DFT results

crystal  symmetry  experiment  functional  result
Ga<sub>2</sub>SiSe  I-42d, tetragonal  -  DFT (PBE)  D<sub>calc</sub> 4.26 g cm⁻³; decomposition energy ΔE<sub>d</sub> (compound minus competing phases) 46 meV atom⁻¹; energy of cohesion 3.36 eV atom⁻¹
Cs<sub>2</sub>NiFeO<sub>4</sub>  Cm, monoclinic  -  r2SCAN+rVV10  D<sub>calc</sub> 5.21 g cm⁻³; decomposition energy ΔE<sub>d</sub> (compound minus competing phases) 32 meV atom⁻¹; energy of cohesion 4.42 eV atom⁻¹
SrC<sub>6</sub>  R-3m, rhombohedral  -  DFT (r2SCAN)  D<sub>calc</sub> 3.33 g cm⁻³; energy of cohesion 6.86 eV atom⁻¹; density of states at the Fermi level 0.22 per eV per atom
Cs<sub>3</sub>EuBr<sub>3</sub>Cl<sub>2</sub>  Pc, monoclinic  -  DFT (PBE)  D<sub>calc</sub> 3.00 g cm⁻³; decomposition energy ΔE<sub>d</sub> (compound minus competing phases) 83 meV atom⁻¹; energy of cohesion 3.17 eV atom⁻¹
ScInOBr<sub>2</sub>  Cmcm, orthorhombic  -  r2SCAN+rVV10  D<sub>calc</sub> 4.42 g cm⁻³; decomposition energy ΔE<sub>d</sub> (compound minus competing phases) 114 meV atom⁻¹; energy of cohesion 4.56 eV atom⁻¹
InAl4P5  I-4  -  r2SCAN+rVV10  D<sub>calc</sub> 2.94 g cm⁻³; decomposition energy ΔE<sub>d</sub> (compound minus competing phases) 1 meV atom⁻¹; energy of cohesion 4.19 eV atom⁻¹
KPt<sub>2</sub>Be<sub>2</sub>  I4/mmm, tetragonal  -  DFT (r2SCAN)  D<sub>calc</sub> 8.16 g cm⁻³; decomposition energy ΔE<sub>d</sub> (compound minus competing phases) 361 meV atom⁻¹; energy of cohesion 4.21 eV atom⁻¹; density of states at the Fermi level 0.36 per eV per atom
Ni<sub>2</sub>HfGa  Fm-3m, cubic  -  DFT (r2SCAN)  D<sub>calc</sub> 11.11 g cm⁻³; energy of cohesion 5.18 eV atom⁻¹; density of states at the Fermi level 0.68 per eV per atom
Cs<sub>2</sub>NaEuBr<sub>6</sub>  Fm-3m, cubic  -  DFT (PBE)  D<sub>calc</sub> 3.91 g cm⁻³; decomposition energy ΔE<sub>d</sub> (compound minus competing phases) -1 meV atom⁻¹; energy of cohesion 3.00 eV atom⁻¹; density of states at the Fermi level 1.08 per eV per atom
Cs<sub>3</sub>Rh<sub>2</sub>Cl<sub>9</sub>  R3m, rhombohedral  -  DFT (PBE)  D<sub>calc</sub> 3.47 g cm⁻³; decomposition energy ΔE<sub>d</sub> (compound minus competing phases) -53 meV atom⁻¹; energy of cohesion 3.20 eV atom⁻¹
L12-ordered CoPt<sub>3</sub>  -  -  DFT (r2SCAN)  D<sub>calc</sub> 18.44 g cm⁻³; energy of cohesion 5.58 eV atom⁻¹; density of states at the Fermi level 0.79 per eV per atom
IrS<sub>2</sub>  Pnma, orthorhombic  density 8.43 g/cm³ (orthorhombic), cohesive energy 4.77 eV per atom  DFT (r2SCAN)  D<sub>calc</sub> 8.43 g cm⁻³; decomposition energy ΔE<sub>d</sub> (compound minus competing phases) -52 meV atom⁻¹; energy of cohesion 4.86 eV atom⁻¹
BaNb<sub>3</sub>O<sub>6</sub>  P4/mmm, tetragonal  -  DFT (r2SCAN)  D<sub>calc</sub> 6.19 g cm⁻³; decomposition energy ΔE<sub>d</sub> (compound minus competing phases) 59 meV atom⁻¹; energy of cohesion 6.66 eV atom⁻¹; density of states at the Fermi level 0.16 per eV per atom
BiSb<sub>3</sub>O<sub>4</sub>Br<sub>4</sub>  Amm2, orthorhombic  -  r2SCAN+D4  D<sub>calc</sub> 6.48 g cm⁻³; decomposition energy ΔE<sub>d</sub> (compound minus competing phases) 30 meV atom⁻¹
Cs<sub>2</sub>KPdF<sub>6</sub>  I4/mmm, tetragonal  -  DFT (r2SCAN)  D<sub>calc</sub> 4.56 g cm⁻³; decomposition energy ΔE<sub>d</sub> (compound minus competing phases) -12 meV atom⁻¹; energy of cohesion 3.66 eV atom⁻¹
In<sub>2</sub>AlSbAs<sub>2</sub>  I-4m2, tetragonal  -  DFT (r2SCAN)  D<sub>calc</sub> 5.137 g cm⁻³; mean nearest-neighbor separation 2.604 Å; unit-cell parameter a 4.321 Å; lattice constant c 18.29 Å; average Sb-site bond length (4 nearest neighbors) 2.777 Å